{"compound": "phenakite-type Li2SeO4", "method": "r²SCAN", "distance between the nearest selenium and oxygen atoms [Å]": 1.64, "distance between the nearest lithium and oxygen atoms [Å]": 1.93}
{"compound": "YAuIn", "space_group": "P-62m, No. 189", "method": "r²SCAN", "distance between the nearest gold and indium atoms [Å]": 2.83, "distance between the nearest yttrium and gold atoms [Å]": 3.07}
{"compound": "Sr2BiPtO6", "space_group": "C2/m, No. 12", "method": "r²SCAN", "distance between the nearest platinum and oxygen atoms [Å]": 1.94, "distance between the nearest bismuth and oxygen atoms [Å]": 2.05, "distance between the nearest strontium and oxygen atoms [Å]": 2.44}
{"compound": "YCo3", "space_group": "R-3m, No. 166", "method": "r²SCAN", "nearest-neighbour Co–Co distance [Å]": 2.35, "distance between the nearest yttrium and cobalt atoms [Å]": 2.91}
{"compound": "ordered Mg0.2Cd0.8O", "space_group": "I4/mmm, No. 139", "method": "r²SCAN", "distance between the nearest magnesium and oxygen atoms [Å]": 2.14, "distance between the nearest cadmium and oxygen atoms [Å]": 2.24}
{"compound": "MgRhAsO6", "space_group": "P-31c", "method": "r²SCAN", "distance between the nearest arsenic and oxygen atoms [Å]": 1.83, "distance between the nearest rhodium and oxygen atoms [Å]": 1.95, "distance between the nearest magnesium and oxygen atoms [Å]": 2.12}
{"compound": "C20H13Cl2N3", "space_group": "P-1, No. 2", "method": "r2SCAN+rVV10", "distance between the nearest carbon and hydrogen atoms [Å]": 1.08, "distance between the nearest carbon and nitrogen atoms [Å]": 1.33, "nearest-neighbour N–N distance [Å]": 1.35, "nearest-neighbour C–C distance [Å]": 1.39, "distance between the nearest carbon and chlorine atoms [Å]": 1.74}
{"compound": "CrGeTe3", "space_group": "R-3, No. 148", "method": "r2SCAN+rVV10", "nearest-neighbour Ge–Ge distance [Å]": 2.38, "distance between the nearest germanium and tellurium atoms [Å]": 2.59, "distance between the nearest chromium and tellurium atoms [Å]": 2.78}
{"compound": "MoAl5", "space_group": "P321, No. 150", "method": "r²SCAN", "nearest-neighbour Al–Al distance [Å]": 2.70, "distance between the nearest molybdenum and aluminum atoms [Å]": 2.70}
{"compound": "Y3Sc3RuBi2", "space_group": "P-62m", "method": "r2SCAN+rVV10", "distance between the nearest scandium and ruthenium atoms [Å]": 2.74, "distance between the nearest yttrium and ruthenium atoms [Å]": 3.11, "distance between the nearest scandium and bismuth atoms [Å]": 3.18}
{"compound": "CsHgAsO4", "space_group": "P-1", "method": "r²SCAN", "distance between the nearest arsenic and oxygen atoms [Å]": 1.67, "distance between the nearest mercury and oxygen atoms [Å]": 2.09, "distance between the nearest cesium and oxygen atoms [Å]": 3.10}
{"compound": "LiMgPd4Sn2", "space_group": "R-3m, No. 166", "method": "r²SCAN", "distance between the nearest palladium and tin atoms [Å]": 2.73, "distance between the nearest magnesium and palladium atoms [Å]": 2.74, "distance between the nearest lithium and palladium atoms [Å]": 2.77}
{"compound": "LiYbF4", "space_group": "I4_1/a, No. 88", "method": "r²SCAN", "distance between the nearest lithium and fluorine atoms [Å]": 1.89, "distance between the nearest ytterbium and fluorine atoms [Å]": 2.21}
{"compound": "ordered K0.5Li0.5I0.5Cl0.5", "space_group": "P3m1, No. 156", "method": "r2SCAN+rVV10", "distance between the nearest lithium and chlorine atoms [Å]": 2.24, "distance between the nearest lithium and iodine atoms [Å]": 2.87, "distance between the nearest potassium and chlorine atoms [Å]": 2.99}
{"compound": "AgSb(SO4)2", "space_group": "R-3", "method": "r²SCAN", "distance between the nearest sulfur and oxygen atoms [Å]": 1.45, "distance between the nearest antimony and oxygen atoms [Å]": 2.31, "distance between the nearest silver and oxygen atoms [Å]": 2.83}
{"compound": "C14H12INTe", "space_group": "P-1", "method": "r2SCAN+rVV10", "distance between the nearest carbon and hydrogen atoms [Å]": 1.08, "distance between the nearest carbon and nitrogen atoms [Å]": 1.30, "nearest-neighbour C–C distance [Å]": 1.38, "distance between the nearest carbon and tellurium atoms [Å]": 2.09, "distance between the nearest hydrogen and iodine atoms [Å]": 2.86}